{"compound": "HgZnSi2As4", "space_group": "I-4, #82", "method": "HSE06 hybrid DFT", "calculated least direct gap [eV]": 1.51}
{"compound": "film of P21 HfZrO4(001) [ferroelectric hafnia (100)] on P-3m1 Ge2Sb2Te5(0001)", "method": "r2SCAN+rVV10 with HSE06 band edges", "valence offset (film less substrate) [eV]": -4.01, "conduction offset (film less substrate) [eV]": 1.38}